| compound | symmetry | method | remark | result |
|---|---|---|---|---|
| Ti$_{3}$Ni$_{4}$Bi$_{2}$Sb$_{2}$ (titanium nickel bismuth antimonide) | I$\bar{4}$2m | r2SCAN with spin–orbit coupling | The undoped crystal's own electrons and holes change the coefficient by 10 μV/K or more up to 10¹⁹ per cm³ at 600 K and up to 10²⁰ at 900 K, and the second set's often at heavier doping and lower temperature too. Those values, of which some even have their sign reversed, hang on the gap, and on giving electrons and holes the same relaxation time. HSE06 gives these bands a gap of 0.63 eV | undoped Seebeck coefficient (300 K) 171 μV/K; undoped Seebeck coefficient (600 K) 26 μV/K; undoped Seebeck coefficient (900 K) -37 μV/K |
| 3R-Lu$_{2}$CCl$_{2}$ | - | r2SCAN with spin–orbit coupling | The undoped crystal's own electrons and holes change the coefficient by 10 μV/K or more up to 10¹⁹ per cm³ at 900 K, and the second set's often at heavier doping and lower temperature too. Those values hang on the gap, and on giving electrons and holes the same relaxation time. r2SCAN usually makes a gap too narrow. HSE06 gives these bands a gap of 1.68 eV | undoped Seebeck coefficient (a, 600 K) -685 μV/K; undoped Seebeck coefficient (a, 900 K) -448 μV/K |
| NaBaP (sodium barium phosphide) | P$\bar{6}$2m | r2SCAN with spin–orbit coupling | - | undoped Seebeck coefficient (a, 600 K) -208 μV/K; undoped Seebeck coefficient (a, 900 K) -295 μV/K; undoped Seebeck coefficient (c, 900 K) -255 μV/K |
| Bi2TeS2 | R3m | HSE06 with spin–orbit coupling | - | undoped Seebeck coefficient (300 K) -223 μV/K; undoped Seebeck coefficient (600 K) -132 μV/K; undoped Seebeck coefficient (900 K) -94 μV/K |
| BaLa$_{2}$TiN$_{4}$ (barium lanthanum titanium nitride) | Cmcm | r2SCAN with spin–orbit coupling | The undoped crystal's own electrons and holes change the coefficient by 10 μV/K or more up to 10¹⁸ per cm³ at 900 K, and the second set's often at heavier doping and lower temperature too. Those values hang on the gap, and on giving electrons and holes the same relaxation time. r2SCAN usually makes a gap too narrow. HSE06 gives these bands a gap of 1.95 eV | undoped Seebeck coefficient (900 K) -644 μV/K |
| Hg1 Sn1 Te4 Tl2 | #121 | r2SCAN with spin–orbit coupling | The undoped crystal's own electrons and holes change the coefficient by 10 μV/K or more up to 10¹⁸ per cm³ at 300 K, up to 10¹⁹ at 600 K and up to 10²⁰ at 900 K, and the second set's often at heavier doping and lower temperature too. Those values, of which some even have their sign reversed, hang on the gap, and on giving electrons and holes the same relaxation time. r2SCAN usually makes a gap too narrow. HSE06 gives these bands a gap of 0.38 eV | undoped Seebeck coefficient (a, 300 K) -118 μV/K; undoped Seebeck coefficient (a, 600 K) -95 μV/K; undoped Seebeck coefficient (a, 900 K) -98 μV/K; undoped Seebeck coefficient (c, 300 K) -398 μV/K; undoped Seebeck coefficient (c, 600 K) -273 μV/K; undoped Seebeck coefficient (c, 900 K) -224 μV/K |